formula; space group; method; remark; result
a-Hf–Si–Al–O (13.9 at.% Hf, 11.8 at.% Si, 9.1 at.% Al and 65.2 at.% O); -; r2SCAN+rVV10; a learned potential made the glass; mass density 5.43 g cm⁻³
Tb3GaO6; Cmc21; HSE06; -; "ρ 7.94 g cm⁻³; energy above the lowest-energy combination of other phases -2 meV atom⁻¹"